Calculations on the 119Sn Mössbauer spectrum of HgSnSe (space group Cmcm) with r2SCAN+rVV10 yield a Sn IS vs. CaSnO₃ or SnO₂ of 3.23 mm/s, a nuclear quadrupole splitting of Sn of -1.24 mm/s, an EFG tensor eigenvalue Vzz for Sn of 14.1 ×10²¹ V/m² and a (Vxx − Vyy)/Vzz at the Sn site of 0.60. With DFT-r2SCAN, we obtain for the Mössbauer signal from 119Sn nuclei in SnRhPd₂ (space group #119) a Sn IS vs. CaSnO₃ or SnO₂ of 1.45 mm/s, a nuclear quadrupole splitting of Sn of -0.01 mm/s, an EFG tensor eigenvalue Vzz for Sn of 0.12 ×10²¹ V/m² and a (Vxx − Vyy)/Vzz at the Sn site of 0.00.